compound & symmetry & functional & total magnetic moment [μB/formula unit] \\
\hline
orthorhombic NiSiS & #29 & r2SCAN+rVV10 & 0.00 \\